First-principles data

* Ir3InAl2 (P4/mmm), on the lattice of Ni3InAl2: hybrid DFT (HSE06) calculated energy band gap 0.0 eV
* Ca2CrNb2O8 (P-1): r²SCAN+U shifted to the HSE06 gap optical absorption edge at 1 μm⁻¹ (direct transitions only) 2.84 eV, calculated offset of the absorption onset above the band gap 0.03 eV, optical absorption edge at 10 μm⁻¹ (direct transitions only) 3.42 eV, direct absorption coefficient at 589 nm 0.00 per μm, ideal PCE at 0.5 μm absorber thickness (direct transitions only) 6.0 %
* La2YIn3Se6 (C2/m, No. 12): DFT (r2SCAN) volumetric mass density 5.325 g/cm³, mean nearest-neighbor separation 3.009 Å, unit-cell parameter a 7.461 Å, b 12.91 Å, c 8.065 Å, conventional-cell β 107.9 °
* Er2Al3Si2 (C2/m, No. 12): DFT (r2SCAN) worst-axis resistivity scaling figure of merit ρ0 × λ 22.1 ×10⁻¹⁶ Ω m²
* Ag2AuZn6 (C2/m, No. 12): DFT (r2SCAN) E_form 0.0 eV/atom
* C16H12Cl2N4Zn (P-1, No. 2): r²SCAN+rVV10 shifted to the HSE06 gap optical absorption edge at 1 μm⁻¹ (direct transitions only) 3.12 eV, calculated offset of the absorption onset above the band gap 0.04 eV, optical absorption edge at 10 μm⁻¹ (direct transitions only) 3.57 eV, direct absorption coefficient at 589 nm 0.00 per μm, ideal PCE at 0.5 μm absorber thickness (direct transitions only) 3.2 %
* CaTiO3 (Imma, No. 74), conduction-band electrons: HSE06+SOC maximum PF/τ at 300 K 22 ×10¹⁰ W/(m K² s), maximum PF/τ at 600 K 63 ×10¹⁰ W/(m K² s), maximum PF/τ at 900 K 100 ×10¹⁰ W/(m K² s)
* Zr3Al2O (P4132): DFT (r2SCAN) L* value 77, redness (a*) 0.00, color parameter b* 1, colour coordinate C* (CIELAB) 1